| crystal | symmetry | functional | VB1–VB2 splitting [eV] |
|---|---|---|---|
| Ba₂PtO₈H₈ | Pbca | r2SCAN | 0.00 |
| C₁₀H₁₀O₄ | P2₁/c | r2SCAN+rVV10 | 0.05 |
| Sr2Pa2O5Se2 | I4/mmm | r2SCAN | 0.00 |
| ordered PbSe₀.₂₅S₀.₇₅ | R3̄m | r2SCAN+rVV10 | 0.84 |
| C13H19AlCl2N2 | C2/c | r2SCAN+rVV10 | 0.00 |
| Al₄CdP₄Se | R3m | r2SCAN | 0.00 |
| CaGaO₄B | Ccc2 | r2SCAN | 0.00 |
| ZnSO₄ | Cmcm | r2SCAN | 0.00 |
| Nb2O5 | P-1 | r2SCAN | 0.01 |
| Rb3La2BiSe6 | C2/m | r2SCAN+rVV10 | 0.03 |
| Li₂Cs₂GeS₄ | P1̄ | r2SCAN+rVV10 | 0.03 |
| MgSb4Te7 | P-3m1 | r2SCAN+rVV10 | 0.26 |
| SnScAuTe₃ | P2₁/m | r2SCAN+rVV10 | 0.12 |
| ScBa₃P₃ | P2₁/c | r2SCAN+rVV10 | 0.00 |
| DySm₂Li₃Te₆ | C2/m | r2SCAN+rVV10 | 0.02 |
| V₂BaO₆ | P2₁/c | r2SCAN | 0.09 |